r²SCAN run on orthorhombic YCdInS₄ in Imma finished: unit-cell volume (Z = 4) = 684.0 Å³
r²SCAN run on hexagonal Co₃Sn₃H in P-6m2 finished: unit-cell volume = 104.4 Å³, number of atoms in the cell = 7
GGA-PBEsol run on tetragonal CuAgMnSnSe₄ in I-4 finished: unit-cell volume (16 atoms) = 388.7 Å³, volume per atom = 24.29 Å³
WC run on tetragonal BaIn₂Te₄ in P4/nbm finished: unit-cell volume = 512.9 Å³, number of atoms in the cell = 14
LDA run on tetragonal MgIrZn₂ in I4/mmm finished: unit-cell volume = 109.7 Å³, number of atoms in the cell = 8
PBE+U run on monoclinic Cs₂Ti₆V₂O₁₇ in C2/m finished: unit-cell volume = 776.0 Å³, number of atoms in the cell = 54
HSE run on rhombohedral Zr₅Si in R32 finished: unit-cell volume (hexagonal axes, Z = 3) = 385.3 Å³, volume per atom = 21.41 Å³
r²SCAN run on Li2Cd3 in P4/mbm finished: unit-cell volume = 192.5 Å³, number of atoms in the cell = 10
HSE run on cubic Rb₂AgLuCl₆ in Fm-3m finished: unit-cell volume (Z = 4) = 1204 Å³
r²SCAN run on tetragonal Co₃Ga₂Al in P4/mmm finished: unit-cell volume = 68.50 Å³, number of atoms in the cell = 6
r2SCAN+rVV10 run on CsPuBr5 in P-1 finished: unit-cell volume (14 atoms) = 504.0 Å³, volume per atom = 36.00 Å³
PET-OMat-S (machine-learned potential) run on MoTi2Al6 in C222 finished: unit-cell volume (Z = 2) = 293.7 Å³